{"compound": "Cs2BaBr4", "space_group": "I-42d", "method": "PBEsol, with HSE06's band energies", "electron weighted mobility μ_w (mobility × DOS mass^(3/2)) [cm²/Vs]": 6, "weighted hole mobility μ(m*_DOS/m_e)^(3/2) [cm²/Vs]": 5, "hole mobility perpendicular to the c axis in a tetragonal, trigonal or hexagonal crystal [cm²/Vs]": 0.0, "electron mobility along the c axis of a tetragonal, trigonal or hexagonal crystal [cm²/Vs]": 29, "ambipolar carrier mobility [cm²/Vs]": 1.4}
{"compound": "Cd₂Si₂As₃P", "space_group": "C2, monoclinic", "system": "negative charge carriers (e⁻)", "method": "r2SCAN + spin-orbit coupling", "max. power factor/τ (T = 300 K) [×10¹⁰ W/(m K² s)]": 16, "max. power factor/τ (T = 600 K) [×10¹⁰ W/(m K² s)]": 51, "max. power factor/τ (T = 900 K) [×10¹⁰ W/(m K² s)]": 88}
{"compound": "hexagonal La₂O₃", "system": "pair made of a hydrogen interstitial defect and a strontium-on-lanthanum substitution", "method": "r²SCAN", "remark": "the host may rearrange around Sr_La–H_i(+1)", "donor level (+/0) above E_v [eV]": -0.07}
{"compound": "Tl₂TeI₄Cl₂", "space_group": "C2/m, monoclinic", "method": "r2SCAN+rVV10", "E(VB) − E(VB−1) [eV]": 0.36}
{"compound": "V7Au", "space_group": "Pm-3", "method": "r²SCAN", "principal component of the electric field gradient at the gold site [×10²¹ V/m²]": 0.00}
{"compound": "Mn₃Fe₂Ge₃O₁₂", "space_group": "Ia3̄d, cubic", "method": "r2SCAN+U", "root-mean-square displacement of Mn along one axis at 298 K [Å]": 0.103, "root-mean-square displacement of Fe along one axis at 298 K [Å]": 0.070, "root-mean-square displacement of Ge along one axis at 298 K [Å]": 0.067, "root-mean-square displacement of O along one axis at 298 K [Å]": 0.090}
{"compound": "MnNiIr₂", "space_group": "I4/mmm, tetragonal", "method": "r²SCAN", "calculated energy gap [eV]": 0.00}
{"compound": "alpha-GeTe", "space_group": "R3m", "system": "Hf on Ge's site", "method": "HSE", "remark": "further charges may be stable", "double donor level (2+/+) above E_v [eV]": 0.73, "double donor level (2+/+) below E_c [eV]": 0.00, "donor level (+/0) above E_v [eV]": 0.73, "donor level (+/0) below E_c [eV]": 0.00}
{"compound": "In₄GeSb₂Te(001)", "space_group": "I4̄2m, tetragonal", "system": "terminated by half a layer of Sb over 2 In", "method": "r2SCAN+rVV10", "average surface stress (f_xx + f_yy)/2 (positive in tension) [N/m]": 0.9}
{"compound": "Mg₀.₈₇₅Zn₀.₁₂₅Al₂O₄", "space_group": "Fd3̄m, cubic", "system": "substitutionally disordered alloy", "method": "r²SCAN", "alloy formation energy relative to the end members [meV atom⁻¹]": -0.4, "regular solution parameter Ω [eV per shared site]": -0.023, "mass density [g cm⁻³]": 3.71, "excess volume relative to Vegard's law [%]": 0.0}
{"compound": "Ba₂VO(PO₄)₂", "space_group": "C2/c, monoclinic", "method": "r2SCAN+U", "effective valence band density of states (300 K) [cm⁻³]": 1.1e+21, "VB1–VB2 splitting in the spin channel of the VBM [eV]": 0.00, "absolute VBM↑–VBM↓ separation [eV]": 1.33}
{"compound": "In₂AlGaN₃Sb", "space_group": "Pm, monoclinic", "method": "GGA-PBEsol", "K_0 [GPa]": 104}
{"compound": "La₄O", "space_group": "Pm3̄m, cubic", "method": "r2SCAN+rVV10", "interband contribution to ε_2 at 0.5 eV": 79, "interband contribution to ε_2 at 0.75 eV": 53, "interband contribution to ε_2 at 1 eV": 50, "interband contribution to ε_2 at 1.25 eV": 42, "interband contribution to ε_2 at 1.5 eV": 28, "interband contribution to ε_2 at 2 eV": 15}
{"compound": "C", "space_group": "Fd3̄m, cubic", "system": "pair made of substitutional tin and substitutional phosphorus", "method": "r²SCAN", "lowest total energy found for defects 2.52 Å apart minus that of the nearest pair in the +1 charge state [eV]": -2.84, "lowest total energy found for defects 2.95 Å apart minus that of the nearest pair in the +1 charge state [eV]": -2.78, "lowest total energy found for defects 3.56 Å apart minus that of the nearest pair in the +1 charge state [eV]": -2.60}
{"compound": "V₂MoRh", "space_group": "Cmcm, orthorhombic", "method": "r²SCAN", "normalized volume derivative of the magnetic moment, (V/M)(dM/dV)": 4.59, "B [GPa]": 229}
{"compound": "ScTe", "space_group": "P6₃/mmc, hexagonal", "method": "r²SCAN", "luminous transmittance T_lum for a 10 nm thin film [%]": 70, "hyperbolic window width [eV]": 0.00, "mean imaginary part of the interband dielectric function from 800 to 2500 nm": 32}